Calculated properties

With HSE12, we obtain for Fe2Pt5Zn (I4/mmm, #139) (no spin) (remark: doubtful: it includes the strain energy of another functional's geometry) an energy relative to the ferromagnetic start of 3147 meV per Fe atom.